First-principles data

r²SCAN run on PtInGe (F-43m) finished: second-largest principal plasma energy ħω_p as a fraction of the largest = 1, fraction of incident solar radiation absorbed by a flat surface = 38 %, luminous transmittance in daylight (200 nm film) = 0.00 %, −ε_1/ε_2 at 555 nm = 0.01, R at 555 nm = 50 %, reflectance difference between polarizations at 555 nm = 0 points
r²SCAN run on Ga₃OsTb (Pm3̄m, #221) finished: second-largest principal plasma energy ħω_p as a fraction of the largest = 1, fraction of incident solar radiation absorbed by a flat surface = 48 %, luminous transmittance in daylight (10 nm film) = 21 %, −ε_1/ε_2 at 300 nm = 0.00, R at 300 nm = 46 %, reflectance difference between polarizations at 300 nm = 0 points
r²SCAN run on Ru₃W (P6̄m2, #187) finished: second-largest principal plasma energy ħω_p as a fraction of the largest = 1, fraction of incident solar radiation absorbed by a flat surface = 30 %, luminous transmittance in daylight (200 nm film) = 0.00 %, −ε_1/ε_2 at 555 nm = 0.00, R at 555 nm = 66 %, reflectance difference between polarizations at 555 nm = 6 points
r²SCAN run on CaZrSe2 (R-3m) finished: second-largest principal plasma energy ħω_p as a fraction of the largest = 1, fraction of incident solar radiation absorbed by a flat surface = 49 %, luminous transmittance in daylight (200 nm film) = 0.00 %, −ε_1/ε_2 at 555 nm = 0.27, R at 555 nm = 43 %, reflectance difference between polarizations at 555 nm = 11 points